We ran GGA-PBE on CrGeTe2 [Pnnm, orthorhombic] and found that its volume of the unit cell (Z = 2) is 203.8 Å³.
We ran rVV10 on SnWS2Se2 [Cm] and found that its volume of the unit cell (Z = 2) is 289.2 Å³.
When Y2Zr3Al3 [Amm2, orthorhombic] is calculated with GGA-PBE, the volume of the unit cell (Z = 2) is 360.7 Å³.
We ran GGA-PBEsol on LuBiO4 [I4_1/amd, tetragonal] and found that its volume of the unit cell (Z = 4) is 357.1 Å³ and its volume per atom is 14.88 Å³.
We ran r²SCAN on Sc2NiAl8 [P4/mmm] and found that its volume of the unit cell is 180.7 Å³ and its number of formula units Z is 1.
When Mg2SnO4 [C2/m] is calculated with MACE-MPA-0 (machine-learned potential), the volume of the unit cell (14 atoms) is 167.2 Å³.
We ran MACE-MPA-0 (machine-learned potential) on tricopper silicide (Cu3Si) [Pm-3m, cubic] and found that its volume of the unit cell is 48.11 Å³ and its number of atoms in the cell is 4.
When Fe5Ga [P4/mmm, tetragonal] is calculated with GGA-PBEsol, the volume of the unit cell is 67.50 Å³, the number of formula units Z is 1 and the volume per atom is 11.25 Å³.
We ran SevenNet-0 (machine-learned potential) on PdNi3Ge4 [Pm, monoclinic] and found that its volume of the unit cell (8 atoms) is 115.1 Å³ and its volume per atom is 14.38 Å³.
When TaNb2VO10 [Pm, monoclinic] is calculated with GGA-PBE, the volume of the unit cell (14 atoms) is 237.1 Å³ and the volume per atom is 16.94 Å³.
We ran LDA on MnCo2Zn [Fm-3m, cubic] and found that its volume of the unit cell (16 atoms) is 169.5 Å³ and its volume per atom is 10.59 Å³.
We ran HSE06+D3 on GaSCl [Amm2, orthorhombic] and found that its volume of the unit cell is 169.6 Å³, its number of atoms in the cell is 6 and its volume per atom is 28.26 Å³.